Simulation summary

* hexagonal Ra3GaN3 in P6_3/m: r2SCAN+rVV10 interband absorption onset energy 0.53 eV, percentage of solar radiation absorbed by an opaque slab 74 %, luminous transmittance T_lum for a 10 nm thin film 63 %, spectral width of the indefinite-permittivity range 0.00 eV, average interband contribution to Im(ε) in the 800–2500 nm range 2.9
* tetragonal V2Mn2Fe2GeSi in P-4m2: r2SCAN interband absorption onset energy 0.83 eV, percentage of solar radiation absorbed by an opaque slab 39 %, luminous transmittance T_lum for a 10 nm thin film 7 %, spectral width of the indefinite-permittivity range 0.00 eV, average interband contribution to Im(ε) in the 800–2500 nm range 8.2
* tetragonal Ba3SrB24 in P4/mmm: r2SCAN interband absorption onset energy 1.87 eV, percentage of solar radiation absorbed by an opaque slab 72 %, luminous transmittance T_lum for a 10 nm thin film 56 %, spectral width of the indefinite-permittivity range 0.00 eV, average interband contribution to Im(ε) in the 800–2500 nm range 0.04
* LaHoPdTe3 in P21/m: r2SCAN+rVV10 interband absorption onset energy 0.40 eV, percentage of solar radiation absorbed by an opaque slab 63 %, luminous transmittance T_lum for a 10 nm thin film 32 %, spectral width of the indefinite-permittivity range 0.00 eV, average interband contribution to Im(ε) in the 800–2500 nm range 2.8